{"formula": "K4ScCr2F12", "sg": "Imma", "xc": "r²SCAN+U", "unit-cell volume (Z = 4) [Å³]": 1145, "volume per atom [Å³]": 15.07}
{"formula": "Nb2WSiGe", "sg": "Pmc21, #26", "xc": "r²SCAN", "unit cell volume (10 atoms) [Å³]": 157.2, "volume per atom [Å³]": 15.72}
{"formula": "RhAl2", "sg": "P4/mmm, #123", "xc": "PBEsol", "unit-cell volume (3 atoms) [Å³]": 49.70}
{"formula": "Mg2Sn5", "sg": "P4/mbm, #127", "xc": "r²SCAN", "volume of the unit cell [Å³]": 355.3, "number of formula units Z": 2}